{"compound": "InSbO4", "space_group": "I41md", "method": "r2SCAN meta-GGA", "gap slope with pressure [meV/GPa]": 43.8, "calculated gap slope with log volume [eV]": -8.06, "calculated least direct gap slope with log volume [eV]": -8.06, "hydrostatic bulk modulus [GPa]": 184}
{"compound": "AgPdPtF6", "space_group": "P4_2nm, no. 102", "method": "r2SCAN meta-GGA", "gap slope with pressure [meV/GPa]": -7.3, "calculated gap slope with log volume [eV]": 0.34, "calculated least direct gap slope with log volume [eV]": 0.29, "log moment slope with log volume": -4.43, "hydrostatic bulk modulus [GPa]": 47.1}
{"compound": "C8H24FeN2Se10Sn4", "space_group": "I-4, no. 82", "method": "r²SCAN+rVV10", "gap slope with pressure [meV/GPa]": 12.3, "calculated gap slope with log volume [eV]": -0.18, "calculated least direct gap slope with log volume [eV]": -0.52, "log moment slope with log volume": 0.02, "hydrostatic bulk modulus [GPa]": 14.7}
{"compound": "Ba2Cu2GaF12", "space_group": "P-1, no. 2", "method": "r2SCAN meta-GGA", "gap slope with pressure [meV/GPa]": -2.1, "calculated gap slope with log volume [eV]": 0.14, "calculated least direct gap slope with log volume [eV]": 0.19, "log moment slope with log volume": 0.03, "hydrostatic bulk modulus [GPa]": 64.7}
{"compound": "Sr6Sn2O", "space_group": "P21/c", "method": "r2SCAN meta-GGA", "gap slope with pressure [meV/GPa]": -52.6, "calculated gap slope with log volume [eV]": 1.53, "hydrostatic bulk modulus [GPa]": 29.0}
{"compound": "SrCuMg(PO4)2", "space_group": "P-1, no. 2", "method": "r2SCAN meta-GGA", "gap slope with pressure [meV/GPa]": 3.8, "calculated gap slope with log volume [eV]": -0.35, "calculated least direct gap slope with log volume [eV]": -0.35, "log moment slope with log volume": 0.01, "hydrostatic bulk modulus [GPa]": 92.9}
{"compound": "Ca2CuCoN2", "space_group": "Pmmm, no. 47", "method": "r2SCAN meta-GGA", "gap slope with pressure [meV/GPa]": -8.5, "calculated gap slope with log volume [eV]": 0.85, "calculated least direct gap slope with log volume [eV]": 1.84, "log moment slope with log volume": 0.66, "hydrostatic bulk modulus [GPa]": 101}
{"compound": "HfTiFe2Rh2Al2", "space_group": "P-4m2, no. 115", "method": "r2SCAN meta-GGA", "gap slope with pressure [meV/GPa]": 3.7, "calculated gap slope with log volume [eV]": -0.75, "calculated least direct gap slope with log volume [eV]": -0.84, "hydrostatic bulk modulus [GPa]": 205}
{"compound": "SrBOF3", "space_group": "P2_1/c, no. 14", "method": "r2SCAN meta-GGA", "gap slope with pressure [meV/GPa]": 198, "calculated gap slope with log volume [eV]": -9.72, "calculated least direct gap slope with log volume [eV]": -11.2, "hydrostatic bulk modulus [GPa]": 49.0}
{"compound": "Ca4GeP4", "space_group": "P4_2/nmc, no. 137", "method": "r2SCAN meta-GGA", "gap slope with pressure [meV/GPa]": -32.9, "calculated gap slope with log volume [eV]": 1.88, "calculated least direct gap slope with log volume [eV]": 1.88, "hydrostatic bulk modulus [GPa]": 57.2}
{"compound": "hafnium oxysulfide", "space_group": "P4/nmm, no. 129", "method": "r2SCAN meta-GGA", "gap slope with pressure [meV/GPa]": -21.9, "calculated gap slope with log volume [eV]": 4.09, "calculated least direct gap slope with log volume [eV]": 4.09, "hydrostatic bulk modulus [GPa]": 187}
{"compound": "C7H7BrO", "space_group": "P2_1, no. 4", "method": "r²SCAN+rVV10", "gap slope with pressure [meV/GPa]": -144, "calculated gap slope with log volume [eV]": 1.82, "calculated least direct gap slope with log volume [eV]": 1.04, "hydrostatic bulk modulus [GPa]": 12.7}
{"compound": "magnesium pyrovanadate", "space_group": "C2/c, no. 15", "method": "r2SCAN meta-GGA", "gap slope with pressure [meV/GPa]": 33.3, "calculated gap slope with log volume [eV]": -1.64, "calculated least direct gap slope with log volume [eV]": -0.65, "hydrostatic bulk modulus [GPa]": 49.3}
{"compound": "Sr5Ge2N6", "space_group": "C2/c, no. 15", "method": "r2SCAN meta-GGA", "gap slope with pressure [meV/GPa]": 51.3, "calculated gap slope with log volume [eV]": -4.13, "calculated least direct gap slope with log volume [eV]": -4.45, "hydrostatic bulk modulus [GPa]": 80.5}
{"compound": "Ba3TiO5", "space_group": "I4/mcm, no. 140", "method": "r2SCAN meta-GGA", "gap slope with pressure [meV/GPa]": -23.6, "calculated gap slope with log volume [eV]": 1.76, "calculated least direct gap slope with log volume [eV]": 1.69, "hydrostatic bulk modulus [GPa]": 74.7}
{"compound": "Zn2GaSbO6", "space_group": "R3, no. 146", "method": "r2SCAN meta-GGA", "gap slope with pressure [meV/GPa]": 42.0, "calculated gap slope with log volume [eV]": -8.52, "calculated least direct gap slope with log volume [eV]": -8.53, "hydrostatic bulk modulus [GPa]": 203}
{"compound": "BaSr2WO6", "space_group": "P2_1/c, no. 14", "method": "r2SCAN meta-GGA", "gap slope with pressure [meV/GPa]": 11.5, "calculated gap slope with log volume [eV]": -1.14, "calculated least direct gap slope with log volume [eV]": -2.24, "hydrostatic bulk modulus [GPa]": 99.3}
{"compound": "C14H14CdN2O5", "space_group": "P-1, no. 2", "method": "r²SCAN+rVV10", "gap slope with pressure [meV/GPa]": -72.9, "calculated gap slope with log volume [eV]": 1.02, "calculated least direct gap slope with log volume [eV]": 1.02, "hydrostatic bulk modulus [GPa]": 14.0}
{"compound": "C8H8HoNO9", "space_group": "P-1, no. 2", "method": "r²SCAN+rVV10", "remark": "4f levels left out", "gap slope with pressure [meV/GPa]": -12.8, "calculated gap slope with log volume [eV]": 0.32, "calculated least direct gap slope with log volume [eV]": 0.70, "hydrostatic bulk modulus [GPa]": 25.3}
{"compound": "CuAu-I InAlAs2", "method": "r²SCAN+rVV10", "gap slope with pressure [meV/GPa]": 96.5, "calculated gap slope with log volume [eV]": -6.62, "calculated least direct gap slope with log volume [eV]": -6.62, "hydrostatic bulk modulus [GPa]": 68.6}
{"compound": "GeVF4", "space_group": "Pmn2_1, no. 31", "method": "r²SCAN+U", "gap slope with pressure [meV/GPa]": 30.8, "calculated gap slope with log volume [eV]": -1.25, "calculated least direct gap slope with log volume [eV]": -1.04, "log moment slope with log volume": 0.01, "hydrostatic bulk modulus [GPa]": 40.4}
{"compound": "NaMgScCl6", "space_group": "P-31c, no. 163", "method": "r²SCAN+rVV10", "gap slope with pressure [meV/GPa]": -28.5, "calculated gap slope with log volume [eV]": 0.76, "calculated least direct gap slope with log volume [eV]": 0.03, "hydrostatic bulk modulus [GPa]": 26.7}
{"compound": "MnPd2O6", "space_group": "P-31m", "method": "r²SCAN+rVV10", "gap slope with pressure [meV/GPa]": -36.4, "calculated gap slope with log volume [eV]": 1.66, "calculated least direct gap slope with log volume [eV]": 1.48, "log moment slope with log volume": 0.06, "hydrostatic bulk modulus [GPa]": 45.7}
{"compound": "NaVTeO5", "space_group": "P2_1/c, no. 14", "method": "r2SCAN meta-GGA", "gap slope with pressure [meV/GPa]": -32.8, "calculated gap slope with log volume [eV]": 1.14, "calculated least direct gap slope with log volume [eV]": 1.07, "hydrostatic bulk modulus [GPa]": 34.9}
{"compound": "ferroelectric rubidium dihydrogen orthophosphate", "space_group": "Fdd2, no. 43", "method": "r2SCAN meta-GGA", "gap slope with pressure [meV/GPa]": 164, "calculated gap slope with log volume [eV]": -4.46, "calculated least direct gap slope with log volume [eV]": -4.46, "hydrostatic bulk modulus [GPa]": 27.1}
{"compound": "platinum(IV) selenide", "space_group": "R-3m, no. 166", "method": "r²SCAN+rVV10", "gap slope with pressure [meV/GPa]": -260, "calculated gap slope with log volume [eV]": 7.24, "calculated least direct gap slope with log volume [eV]": 3.35, "hydrostatic bulk modulus [GPa]": 27.9}